Simulation summary

We ran crystal optics for second-harmonic generation (r²SCAN+rVV10's bands, shifted to HSE06's gap) on Li2HgSiTe4 [I-4] (wavelength: 10600) and found that its Δn at 10600 nm is 0.125 and its shortest phase-matched second-harmonic wavelength is 761 nm.